First-principles data

Q: What does MACE-MPA-0 (machine-learned potential) give for Pb5Se5S [C2/m]?
A: The unit cell volume (22 atoms) is 658.7 Å³ and the volume per atom is 29.94 Å³.